Calculated properties

Compound & Space group & Method & rms electron group velocity at E_F [×10⁵ m/s] & ħω_p (max) [eV] \\
\hline
Sr₁₂As₆N & R3̄, No. 148 & r2SCAN+rVV10 & 1.23 & 0.24 \\